Crystal	Space group	Theory	Result
AlCuSrSi2	I-4m2	r2SCAN meta-GGA	unit-cell volume (Z = 2) 184.4 Å³; volume per atom 18.44 Å³
Ga3AlP2Sb2	R3m	SG4	unit-cell volume (hexagonal axes, 24 atoms) 580.2 Å³